AuCu2 in Immm; PBEsol; lowest optical phonon frequency at Γ (imaginary shown as negative) 114.5 cm⁻¹; average linear thermal expansion coefficient at 300 K 14.04 ppm/K; Grüneisen γ(300 K) 2.361; isobaric heat capacity at 300 K 74.52 J/(mol K); absolute entropy at 298.15 K 112.56 J/(mol K)
Al4Fe5Ge in P4/mmm; PBEsol+DMFT; Sommerfeld parameter γ 47.60 mJ/(mol K²)
Nb4Mo2Sn3C3 in C2/c; r²SCAN; energy above the convex hull 88 meV atom⁻¹; crystal binding energy relative to isolated atoms 6.12 eV/atom; total DOS at the Fermi energy 0.54 per eV per atom; unrenormalized Sommerfeld coefficient γ0 15.2 mJ/(mol K²); D_calc 8.54 g cm⁻³; energy of formation including the spin-orbit interaction -0.314 eV/atom
Pd2Sc2La in I4/mmm; r²SCAN; energy above the convex hull 82 meV atom⁻¹; crystal binding energy relative to isolated atoms 4.69 eV/atom; total DOS at the Fermi energy 1.29 per eV per atom; unrenormalized Sommerfeld coefficient γ0 15.15 mJ/(mol K²); D_calc 6.32 g cm⁻³
MnZn13 in C2/m; r²SCAN; energy above the convex hull 11 meV atom⁻¹; crystal binding energy relative to isolated atoms 1.61 eV/atom; total DOS at the Fermi energy 0.21 per eV per atom; unrenormalized Sommerfeld coefficient γ0 7.0 mJ/(mol K²); D_calc 7.44 g cm⁻³
La3Ni2Au2 in C2/m; r²SCAN; energy above the convex hull 0.0 meV atom⁻¹; crystal binding energy relative to isolated atoms 4.63 eV/atom; total DOS at the Fermi energy 0.68 per eV per atom; unrenormalized Sommerfeld coefficient γ0 11.27 mJ/(mol K²); D_calc 9.19 g cm⁻³; energy of formation including the spin-orbit interaction -0.653 eV/atom
AgCu2La2 in Cmmm; r²SCAN; energy above the convex hull 3 meV atom⁻¹; crystal binding energy relative to isolated atoms 3.92 eV/atom; total DOS at the Fermi energy 0.66 per eV per atom; unrenormalized Sommerfeld coefficient γ0 7.75 mJ/(mol K²); D_calc 7.32 g cm⁻³
Sc3S in Cmcm; r²SCAN; lowest optical phonon frequency at Γ (imaginary shown as negative) 129.3 cm⁻¹; average linear thermal expansion coefficient at 300 K 11.78 ppm/K; Grüneisen γ(300 K) 1.339; isobaric heat capacity at 300 K 95.84 J/(mol K); absolute entropy at 298.15 K 115.12 J/(mol K)
FeHf2Si2 in P4/mbm; PBEsol+DMFT; Sommerfeld parameter γ 11.130 mJ/(mol K²)
Fe2B7 in Pbam; PBEsol+DMFT at 600 K with a fixed double counting; relative DMFT spectral weight of the magnetic ions at the poorer gap edge (taken as 0 for no gap or a gap set by a wide band) 0.00 %; electronic heat capacity coefficient by DMFT 18.9 mJ/(mol K²)
LaBCO (Ba2LaCu3O7) in P4mm; r²SCAN; energy above the convex hull 52 meV atom⁻¹; crystal binding energy relative to isolated atoms 5.02 eV/atom; total DOS at the Fermi energy 0.10 per eV per atom; unrenormalized Sommerfeld coefficient γ0 2.9 mJ/(mol K²); D_calc 6.62 g cm⁻³
PtAsS in P213; r²SCAN; energy above the convex hull 72 meV atom⁻¹; crystal binding energy relative to isolated atoms 4.28 eV/atom; total DOS at the Fermi energy 0.54 per eV per atom; unrenormalized Sommerfeld coefficient γ0 3.78 mJ/(mol K²); D_calc 9.35 g cm⁻³; energy of formation including the spin-orbit interaction -0.432 eV/atom
amorphous Al61Li20Sr19 oxide; r2SCAN+rVV10 (remark: a learned potential made the glass); S_vib(300 K) 1.98 k_B per atom; zero-point vibrational energy 81.4 meV atom⁻¹
Cu2RhCoSc4 in R-3m; r²SCAN; energy above the convex hull 22 meV atom⁻¹; crystal binding energy relative to isolated atoms 4.72 eV/atom; total DOS at the Fermi energy 0.60 per eV per atom; unrenormalized Sommerfeld coefficient γ0 11.36 mJ/(mol K²); D_calc 5.88 g cm⁻³
Ga3AlNi2Co2Ir4Hf4 in Fmm2; PBEsol+DMFT; Sommerfeld parameter γ 51.42 mJ/(mol K²)
TlNiS in C2/m; PBEsol+DMFT; Sommerfeld parameter γ 2.379 mJ/(mol K²)
Ga2InAgSc4 in R-3m; r²SCAN; energy above the convex hull 54 meV atom⁻¹; crystal binding energy relative to isolated atoms 3.89 eV/atom; total DOS at the Fermi energy 0.72 per eV per atom; unrenormalized Sommerfeld coefficient γ0 13.60 mJ/(mol K²); D_calc 5.63 g cm⁻³
Zr2Se in Pnnm; r²SCAN; S_vib at 50 K 7.2 J/(mol K); S_vib at 100 K 30.0 J/(mol K); S_vib at 200 K 70.2 J/(mol K); S_vib at 298 K 97.8 J/(mol K); S_vib at 600 K 148.5 J/(mol K); S_vib at 1000 K 186.3 J/(mol K)
Hf4N3 in I4/mmm; r²SCAN; energy above the convex hull 76 meV atom⁻¹; crystal binding energy relative to isolated atoms 7.31 eV/atom; total DOS at the Fermi energy 0.42 per eV per atom; unrenormalized Sommerfeld coefficient γ0 6.86 mJ/(mol K²); D_calc 13.55 g cm⁻³; energy of formation including the spin-orbit interaction -1.620 eV/atom
Ca4GeSb in P4/mmm; r²SCAN; energy above the convex hull 28 meV atom⁻¹; crystal binding energy relative to isolated atoms 3.33 eV/atom; total DOS at the Fermi energy 0.45 per eV per atom; unrenormalized Sommerfeld coefficient γ0 6.30 mJ/(mol K²); D_calc 3.06 g cm⁻³; energy of formation including the spin-orbit interaction -0.865 eV/atom
Zn2Pt9Ta in P4/mmm; r²SCAN; energy above the convex hull 1 meV atom⁻¹; crystal binding energy relative to isolated atoms 5.72 eV/atom; total DOS at the Fermi energy 0.67 per eV per atom; unrenormalized Sommerfeld coefficient γ0 19.0 mJ/(mol K²); D_calc 19.02 g cm⁻³; energy of formation including the spin-orbit interaction -0.526 eV/atom
In3Rh2Ti3 in P-62m; r²SCAN; energy above the convex hull 0.0 meV atom⁻¹; crystal binding energy relative to isolated atoms 4.57 eV/atom; total DOS at the Fermi energy 0.41 per eV per atom; unrenormalized Sommerfeld coefficient γ0 7.60 mJ/(mol K²); D_calc 8.18 g cm⁻³
Ba2NCl in R-3m; r2SCAN+rVV10; Cv (T = 50 K) 43.2 J/(mol K); Cv (T = 100 K) 73.2 J/(mol K); Cv (T = 200 K) 90.4 J/(mol K); Cv (T = 298 K) 95.2 J/(mol K); Cv (T = 600 K) 98.4 J/(mol K); Cv (T = 1000 K) 99.2 J/(mol K)
SnZr6C in R-3; r²SCAN; energy above the convex hull 79 meV atom⁻¹; crystal binding energy relative to isolated atoms 6.04 eV/atom; total DOS at the Fermi energy 0.91 per eV per atom; unrenormalized Sommerfeld coefficient γ0 17.04 mJ/(mol K²); D_calc 6.69 g cm⁻³; energy of formation including the spin-orbit interaction -0.417 eV/atom